mBEEF predicts that PtRu2W (space group Amm2, orthorhombic) (-3% biaxial strain in the (001) plane) has a V/N of 14 Å^3/atom. r²SCAN predicts that BiRhSe (space group P21/c) has a V/N of 22 Å^3/atom. PET-MAD-S 1.6 (machine-learned potential) predicts that ordered Rb0.5K1.5TlI3 (space group C2, monoclinic) has a V/N of 45 Å^3/atom. r²SCAN gives PaAcSr2O6 (space group P21/c, monoclinic) a V/N of 17 Å^3/atom.